Calculated properties

## monoclinic In2MoO6 (P2/c)
DFT-r2SCAN results
density: 6.33 g/cm³
energy above competing phases: 28 meV/atom
cohesive energy: 5.00 eV/atom

## tetragonal SrIrCoB2 (I-4m2)
MACE-MPA-0 (machine-learned potential) results
lowest optical phonon at the zone centre (negative if imaginary): 94.70 cm⁻¹

## tetragonal Zr2Ru5GaSi2 (P4/mbm)
DFT-r2SCAN results
permittivity at 633 nm (ε1): 12
permittivity at 633 nm (ε2): 24

## tetragonal TiPd9In2 (P4/mmm)
DFT-r2SCAN results
remark: metallic, and in good metals electrons carry most of the heat
bulk over shear modulus: 3.06
longitudinal sound speed: 4.71 km/s
transverse sound speed: 2.25 km/s
mean sound speed: 2.53 km/s
Debye temperature: 301 K
minimum lattice thermal conductivity: 0.82 W/(m K)